When FeBi₂NaO₆ (R3, no. 146) is calculated with r²SCAN+U, the volume of the unit cell (hexagonal axes, Z = 3) is 388.8 Å³.
We ran GGA-PBEsol on ZrSi₅C₄Ge₂ (P3m1, no. 156) and found that its cell volume is 167.6 Å³ and its number of formula units Z is 1.
When Mo2PdTe3Se3 (R3) is calculated with rVV10 (remark: doubtful), the volume of the unit cell (hexagonal axes, Z = 3) is 667.1 Å³.
We ran r²SCAN+D3(BJ) on Ga₃TlO₄Cl₄ (Fmm2, no. 42) and found that its volume of the unit cell is 826.1 Å³, its number of atoms in the cell is 48 and its volume per atom is 17.21 Å³.
When Ti₂Pb₃SrO₈ (Amm2, no. 38) is calculated with PET-OMat-S (machine-learned potential), the unit-cell volume is 400.3 Å³ and the number of formula units Z is 2.
When CaSrO₂ (P4/mmm, no. 123) is calculated with GGA-PBEsol, the cell volume is 61.54 Å³, the number of formula units Z is 1 and the volume per atom is 15.38 Å³.
We ran GGA-PBEsol on beta-silver bismuth selenide and found that its unit cell volume (hexagonal axes, Z = 3) is 285.2 Å³.
We ran GGA-PBEsol on Ag4Cd2Si2SeSTe6 (P1) and found that its unit-cell volume is 456.5 Å³ and its number of formula units Z is 1.
When Cu2NiF6 (P42/mnm) is calculated with PBE+U, the volume of the unit cell (18 atoms) is 210.4 Å³.
When Nb₂BaLi₂O₇ (I4/mmm, no. 139) is calculated with SCAN, the unit-cell volume is 291.5 Å³, the number of formula units Z is 2 and the volume per atom is 12.15 Å³.
We ran revTPSS on AgYbGe (P6̄2m, no. 189) and found that its cell volume V is 180.0 Å³, its number of formula units Z is 3 and its volume per atom is 20.00 Å³.
We ran PET-MAD-S 1.6 (machine-learned potential) on Ga₂CuAgSe₄ (Amm2, no. 38) and found that its unit cell volume is 373.6 Å³, its number of formula units Z is 2 and its volume per atom is 23.35 Å³.
When InRhO₄H₂ (Pm, no. 6) is calculated with r²SCAN+rVV10, the unit cell volume is 72.24 Å³ and the number of formula units Z is 1.
We ran PBE+D3(BJ) on Te₇Se₅ (P1, no. 1) and found that its unit cell volume (Z = 1) is 346.2 Å³.
When SnAgZr (Pnma, no. 62) is calculated with r²SCAN, the unit cell volume (Z = 4) is 249.6 Å³ and the volume per atom is 20.80 Å³.
When SiSeS (Cmmm, no. 65) is calculated with r²SCAN+rVV10, the cell volume V is 297.2 Å³, the number of formula units Z is 4 and the volume per atom is 24.77 Å³.
When InSb₃Se₃Te₃ (Pm, no. 6) is calculated with rVV10, the unit cell volume is 307.8 Å³, the number of formula units Z is 1 and the volume per atom is 30.78 Å³.
We ran r²SCAN+U on Nb₂MgCu₂O₈ (C2/m, no. 12) and found that its unit cell volume (Z = 2) is 301.6 Å³.
We ran B3LYP on NbTbBa₂O₆ (I4/m, no. 87) and found that its unit cell volume (Z = 2) is 311.2 Å³.
When ordered WS₀.₅Se₁.₅ (C2/m, no. 12) is calculated with r²SCAN+D3(BJ), the unit cell volume is 477.6 Å³ and the number of atoms in the cell is 24.
When NbAlPbLaO₆ (P4₂/mmc, no. 131) is calculated with r²SCAN, the unit-cell volume is 243.0 Å³ and the number of atoms in the cell is 20.
When ZnCu (P-6m2) is calculated with r²SCAN, the unit cell volume (Z = 1) is 24.97 Å³ and the volume per atom is 12.49 Å³.
We ran r²SCAN on Ni₈Co (I4/mmm, no. 139) and found that its unit-cell volume is 189.4 Å³ and its number of atoms in the cell is 18.
When lithium tantalate (LiTaO₃) (P4/mbm, no. 127) is calculated with GGA-PBE, the volume of the conventional unit cell (10 atoms) is 116.2 Å³ and the volume per atom is 11.62 Å³.
We ran r²SCAN on Li7TaO6 (R3) and found that its unit cell volume (hexagonal axes) is 383.4 Å³ and its number of formula units Z is 3.
When Ni₂Pt₂GeSi (P4mm, no. 99) is calculated with MACE-MPA-0 (machine-learned potential), the conventional cell volume is 80.39 Å³, the number of formula units Z is 1 and the volume per atom is 13.40 Å³.
We ran GGA-PBE on Si (Pm-3m) and found that its unit cell volume is 16.30 Å³ and its number of atoms in the cell is 1.
When B2 potassium iodide is calculated with GGA-PBEsol, the unit cell volume (2 atoms) is 75.56 Å³.
We ran MACE-MPA-0 (machine-learned potential) on magnesium peroxide (MgO₂) (R3̄m, no. 166) and found that its volume of the conventional unit cell (hexagonal axes) is 94.27 Å³, its number of atoms in the cell is 9 and its volume per atom is 10.47 Å³.
We ran r²SCAN on YBCO (Ba2YCu3O7) and found that its unit cell volume is 172.0 Å³, its number of atoms in the cell is 13 and its volume per atom is 13.23 Å³.
We ran GGA-PBEsol on InCu₃ (Immm, no. 71) and found that its conventional cell volume is 109.0 Å³ and its number of atoms in the cell is 8.
We ran SCAN0 on Be3CdTe4 (P-43m) and found that its conventional cell volume (Z = 1) is 200.7 Å³ and its volume per atom is 25.08 Å³.